Simulation summary

Within HSE06 + spin-orbit coupling, p-type transport in cubic GeSe is found to have a Seebeck coefficient α for a doping density of 1e+18/cm³ at 600 K of 132 μV K⁻¹, a Seebeck coefficient α for a doping density of 1e+19/cm³ at 600 K of 158 μV K⁻¹ and a Seebeck coefficient α for a doping density of 1e+20/cm³ at 600 K of 87 μV K⁻¹.
Electron carriers in La<sub>4</sub>Ti<sub>3</sub>O<sub>12</sub> in R-3 was studied in r²SCAN + spin-orbit coupling, where its Seebeck coefficient α for a doping density of 1e+18/cm³ at 600 K equals -841 μV K⁻¹, its Seebeck coefficient α for a doping density of 1e+19/cm³ at 600 K equals -643 μV K⁻¹, its Seebeck coefficient α for a doping density of 1e+20/cm³ at 600 K equals -444 μV K⁻¹ and its Seebeck coefficient α for a doping density of 1e+21/cm³ at 600 K equals -244 μV K⁻¹.
P-type transport in gamma-SnF<sub>2</sub> was studied in HSE06 + spin-orbit coupling, where its Seebeck coefficient α for a doping density of 1e+18/cm³ at 600 K equals 619 μV K⁻¹, its Seebeck coefficient α for a doping density of 1e+19/cm³ at 600 K equals 421 μV K⁻¹, its Seebeck coefficient α for a doping density of 1e+20/cm³ at 600 K equals 230 μV K⁻¹ and its Seebeck coefficient α for a doping density of 1e+21/cm³ at 600 K equals 80 μV K⁻¹.
P-type transport in MgInAlS<sub>4</sub> in I-4 was studied in r²SCAN + spin-orbit coupling, where its Seebeck coefficient α for a doping density of 1e+18/cm³ at 600 K equals 804 μV K⁻¹, its Seebeck coefficient α for a doping density of 1e+19/cm³ at 600 K equals 605 μV K⁻¹, its Seebeck coefficient α for a doping density of 1e+20/cm³ at 600 K equals 407 μV K⁻¹ and its Seebeck coefficient α for a doping density of 1e+21/cm³ at 600 K equals 211 μV K⁻¹.
Electron carriers in Na<sub>2</sub>ZnGeO<sub>4</sub> in Pc was studied in r²SCAN + spin-orbit coupling, where its Seebeck coefficient α for a doping density of 1e+18/cm³ at 600 K equals -460 μV K⁻¹, its Seebeck coefficient α for a doping density of 1e+19/cm³ at 600 K equals -266 μV K⁻¹ and its Seebeck coefficient α for a doping density of 1e+20/cm³ at 600 K equals -101 μV K⁻¹.
Electron carriers in monazite-type CaSO<sub>4</sub> was studied in HSE06 + spin-orbit coupling, where its Seebeck coefficient α for a doping density of 1e+18/cm³ at 600 K equals -497 μV K⁻¹, its Seebeck coefficient α for a doping density of 1e+19/cm³ at 600 K equals -302 μV K⁻¹ and its Seebeck coefficient α for a doping density of 1e+20/cm³ at 600 K equals -132 μV K⁻¹.
Within HSE06 + spin-orbit coupling, electron carriers in Mg(IO<sub>3</sub>)<sub>2</sub> in P2<sub>1</sub> is found to have a Seebeck coefficient α for a doping density of 1e+18/cm³ at 600 K of -710 μV K⁻¹, a Seebeck coefficient α for a doping density of 1e+19/cm³ at 600 K of -512 μV K⁻¹, a Seebeck coefficient α for a doping density of 1e+20/cm³ at 600 K of -314 μV K⁻¹ and a Seebeck coefficient α for a doping density of 1e+21/cm³ at 600 K of -127 μV K⁻¹.
Electron carriers in Mg<sub>2</sub>Ir<sub>5</sub>AlB<sub>2</sub> in P4/mbm was studied in r²SCAN + spin-orbit coupling (remark: The undoped crystal's own electrons and holes change the coefficient by 10 μV/K or more up to 10²¹ per cm³ at 300 K, up to 10²¹ at 600 K and up to 10²¹ at 900 K, and the second set's often at heavier doping and lower temperature too. Those values, of which some even have their sign reversed, hang on the overlap, and on giving electrons and holes the same relaxation time. r2SCAN can close a real gap), where its Seebeck coefficient α for a doping density of 1e+18/cm³ at 600 K equals 9 μV K⁻¹, its Seebeck coefficient α for a doping density of 1e+19/cm³ at 600 K equals 9 μV K⁻¹, its Seebeck coefficient α for a doping density of 1e+20/cm³ at 600 K equals 9 μV K⁻¹ and its Seebeck coefficient α for a doping density of 1e+21/cm³ at 600 K equals 10 μV K⁻¹.
P-type transport in Ca<sub>2</sub>GeSe<sub>3</sub> in Immm was studied in HSE06 + spin-orbit coupling, where its Seebeck coefficient α for a doping density of 1e+18/cm³ at 600 K equals 698 μV K⁻¹, its Seebeck coefficient α for a doping density of 1e+19/cm³ at 600 K equals 500 μV K⁻¹, its Seebeck coefficient α for a doping density of 1e+20/cm³ at 600 K equals 301 μV K⁻¹ and its Seebeck coefficient α for a doping density of 1e+21/cm³ at 600 K equals 97 μV K⁻¹.
P-type transport in cinnabar (HgS) was studied in r²SCAN + spin-orbit coupling, where its Seebeck coefficient α for a doping density of 1e+18/cm³ at 600 K equals 719 μV K⁻¹, its Seebeck coefficient α for a doping density of 1e+19/cm³ at 600 K equals 521 μV K⁻¹, its Seebeck coefficient α for a doping density of 1e+20/cm³ at 600 K equals 324 μV K⁻¹ and its Seebeck coefficient α for a doping density of 1e+21/cm³ at 600 K equals 137 μV K⁻¹.
Within HSE06 + spin-orbit coupling, holes in Pb(OH)Br in Pnma is found to have a Seebeck coefficient α for a doping density of 1e+18/cm³ at 600 K of 716 μV K⁻¹, a Seebeck coefficient α for a doping density of 1e+19/cm³ at 600 K of 517 μV K⁻¹, a Seebeck coefficient α for a doping density of 1e+20/cm³ at 600 K of 320 μV K⁻¹ and a Seebeck coefficient α for a doping density of 1e+21/cm³ at 600 K of 136 μV K⁻¹.
P-type transport in ordered In<sub>0.5</sub>Ga<sub>0.5</sub>F<sub>2</sub> in C2/c was studied in HSE06 + spin-orbit coupling, where its Seebeck coefficient α for a doping density of 1e+18/cm³ at 600 K equals 630 μV K⁻¹, its Seebeck coefficient α for a doping density of 1e+19/cm³ at 600 K equals 432 μV K⁻¹, its Seebeck coefficient α for a doping density of 1e+20/cm³ at 600 K equals 237 μV K⁻¹ and its Seebeck coefficient α for a doping density of 1e+21/cm³ at 600 K equals 65 μV K⁻¹.
Within r²SCAN + spin-orbit coupling, electron carriers in Sr<sub>3</sub>P<sub>4</sub>O<sub>13</sub> in P-1 is found to have a Seebeck coefficient α for a doping density of 1e+18/cm³ at 600 K of -492 μV K⁻¹, a Seebeck coefficient α for a doping density of 1e+19/cm³ at 600 K of -297 μV K⁻¹ and a Seebeck coefficient α for a doping density of 1e+20/cm³ at 600 K of -123 μV K⁻¹.
Electron carriers in Ba<sub>3</sub>Ge<sub>2</sub>B<sub>6</sub>O<sub>16</sub> in P-1 was studied in r²SCAN + spin-orbit coupling, where its Seebeck coefficient α for a doping density of 1e+18/cm³ at 600 K equals -529 μV K⁻¹, its Seebeck coefficient α for a doping density of 1e+19/cm³ at 600 K equals -333 μV K⁻¹, its Seebeck coefficient α for a doping density of 1e+20/cm³ at 600 K equals -152 μV K⁻¹ and its Seebeck coefficient α for a doping density of 1e+21/cm³ at 600 K equals -35 μV K⁻¹.
Electron carriers in Mg<sub>2</sub>Cd<sub>3</sub>TeS<sub>4</sub> in I-4m2 was studied in HSE06 + spin-orbit coupling, where its Seebeck coefficient α for a doping density of 1e+18/cm³ at 600 K equals -376 μV K⁻¹, its Seebeck coefficient α for a doping density of 1e+19/cm³ at 600 K equals -189 μV K⁻¹ and its Seebeck coefficient α for a doping density of 1e+20/cm³ at 600 K equals -61 μV K⁻¹.
Within r²SCAN + spin-orbit coupling, electron carriers in LaAuTeS in R-3m (remark: The undoped crystal's own electrons and holes change the coefficient by 10 μV/K or more up to 10¹⁹ per cm³ at 300 K, up to 10¹⁹ at 600 K and up to 10¹⁹ at 900 K, and the second set's often at heavier doping and lower temperature too. Those values hang on the gap, and on giving electrons and holes the same relaxation time. r2SCAN can close a real gap) is found to have a Seebeck coefficient α for a doping density of 1e+18/cm³ at 600 K of -44 μV K⁻¹, a Seebeck coefficient α for a doping density of 1e+19/cm³ at 600 K of -66 μV K⁻¹ and a Seebeck coefficient α for a doping density of 1e+20/cm³ at 600 K of -45 μV K⁻¹.
Within HSE06 + spin-orbit coupling, electron carriers in pyrochlore Ca<sub>2</sub>Nb<sub>2</sub>O<sub>7</sub> is found to have a Seebeck coefficient α for a doping density of 1e+18/cm³ at 600 K of -616 μV K⁻¹, a Seebeck coefficient α for a doping density of 1e+19/cm³ at 600 K of -419 μV K⁻¹, a Seebeck coefficient α for a doping density of 1e+20/cm³ at 600 K of -232 μV K⁻¹ and a Seebeck coefficient α for a doping density of 1e+21/cm³ at 600 K of -102 μV K⁻¹.
Within HSE06 + spin-orbit coupling, p-type transport in Cs<sub>3</sub>Mg<sub>2</sub>Cl<sub>7</sub> in I4/mmm (remark: The holes are so heavy that they may hop rather than move in bands, which the calculation assumes) is found to have a Seebeck coefficient α for a doping density of 1e+18/cm³ at 600 K of 822 μV K⁻¹, a Seebeck coefficient α for a doping density of 1e+19/cm³ at 600 K of 624 μV K⁻¹, a Seebeck coefficient α for a doping density of 1e+20/cm³ at 600 K of 425 μV K⁻¹ and a Seebeck coefficient α for a doping density of 1e+21/cm³ at 600 K of 225 μV K⁻¹.
Holes in SrThBr6 in Pmma was studied in HSE06 + spin-orbit coupling, where its Seebeck coefficient α for a doping density of 1e+18/cm³ at 600 K equals 654 μV K⁻¹, its Seebeck coefficient α for a doping density of 1e+19/cm³ at 600 K equals 457 μV K⁻¹, its Seebeck coefficient α for a doping density of 1e+20/cm³ at 600 K equals 265 μV K⁻¹ and its Seebeck coefficient α for a doping density of 1e+21/cm³ at 600 K equals 104 μV K⁻¹.
Electrons in wurtzite BeTe in P63mc was studied in r²SCAN + spin-orbit coupling, where its Seebeck coefficient α for a doping density of 1e+18/cm³ at 600 K equals -681 μV K⁻¹, its Seebeck coefficient α for a doping density of 1e+19/cm³ at 600 K equals -483 μV K⁻¹, its Seebeck coefficient α for a doping density of 1e+20/cm³ at 600 K equals -293 μV K⁻¹ and its Seebeck coefficient α for a doping density of 1e+21/cm³ at 600 K equals -131 μV K⁻¹.
Within r²SCAN + spin-orbit coupling, electron carriers in Na<sub>2</sub>PdP<sub>2</sub>O<sub>7</sub> in C2/c (remark: The electrons are so heavy that they may hop rather than move in bands, which the calculation assumes) is found to have a Seebeck coefficient α for a doping density of 1e+18/cm³ at 600 K of -757 μV K⁻¹, a Seebeck coefficient α for a doping density of 1e+19/cm³ at 600 K of -558 μV K⁻¹, a Seebeck coefficient α for a doping density of 1e+20/cm³ at 600 K of -359 μV K⁻¹ and a Seebeck coefficient α for a doping density of 1e+21/cm³ at 600 K of -154 μV K⁻¹.
Electrons in Cs2NaGaF6 in R-3m was studied in HSE06 + spin-orbit coupling, where its Seebeck coefficient α for a doping density of 1e+18/cm³ at 600 K equals -489 μV K⁻¹, its Seebeck coefficient α for a doping density of 1e+19/cm³ at 600 K equals -293 μV K⁻¹ and its Seebeck coefficient α for a doping density of 1e+20/cm³ at 600 K equals -121 μV K⁻¹.